Calculated properties

Compound	Space group	System	Theory	Remark	Result
Au8In2Ge	Immm	(001) surface, 17.7 Å film	r2SCAN	-	density of states within about 0.2 eV of the Fermi energy 0.319 states/eV per atom
a-HfO₂–crystalline Nb₃Cd interface, with 2 interfacial O atoms per nm²	-	-	r2SCAN with HSE06 band edges	a learned potential made the glass; doubtful	Schottky barrier height for holes 4.171 eV
RhPtAgO₄	No. 74	at a temperature of 300 K	r2SCAN	-	a-axis lattice thermal conductivity of a single 100 nm grain 5.0 W/mK; intragrain lattice thermal conductivity along b for a grain size of 100 nm 5.1 W/mK; phonon thermal conductivity in the c direction inside one 100 nm grain 4.3 W/mK
NaGeP	No. 156	-	GW (G0W0 from HSE06)	-	calculated min. direct gap 2.589 eV
barium ditelluride	No. 140	-	r2SCAN	-	volumetric mass density 5.49 g/cm^3; energy relative to competing phases -12 meV atom⁻¹; cohesive energy of the solid 3.62 eV per atom
SnZnCu₂O₄	No. 12	-	PBEsol	-	E_f -1.1 eV per atom
HgMgNaF₅	No. 15	-	r2SCAN shifted to the HSE06 gap	-	long-wavelength index of refraction 1.49; ion-clamped dielectric constant 2.22; real refractive index (589 nm) 1.51; long-wavelength refractive-index anisotropy 0.062; birefringence (λ = 589 nm) 0.069; constringence 42
ordered Mg₀.₂Cd₀.₈Te	No. 119	-	r2SCAN+rVV10 and r2SCAN	-	maximum TSM electromechanical coupling k² 0.7 %; highest transverse thin-film piezoelectric coefficient e31,f 0.11 C m⁻²; max. energy harvesting FoM 0.2 GPa